First-principles data

Na4Np3ZrS8 (R-3m, no. 166)
functional: r2SCAN meta-GGA
mean Bader charge (Na): 0.87 e
mean Bader charge (Np): 1.83 e
mean Bader charge (Zr): 2.01 e
mean Bader charge (S): -1.37 e

SrPdIn6 (P4/mmm)
functional: r2SCAN meta-GGA
mean Bader charge (Sr): 1.39 e
mean Bader charge (Pd): -0.88 e
mean Bader charge (In): -0.09 e

Sc2IrAl8 (P4/mmm, no. 123)
functional: r2SCAN meta-GGA
mean Bader charge (Sc): 1.30 e
mean Bader charge (Ir): -5.19 e
mean Bader charge (Al): 0.32 e

CsCdIn2Cl5 (I4/mcm)
functional: r²SCAN+rVV10
mean Bader charge (Cs): 0.86 e
mean Bader charge (Cd): 1.13 e
mean Bader charge (In): 0.81 e
mean Bader charge (Cl): -0.72 e